Calculated properties

Q: What does r2SCAN meta-GGA give for Sc₂CuSi (P2₁/m)?
A: The surface energy of the lowest termination of the easiest face is 1.21 J/m².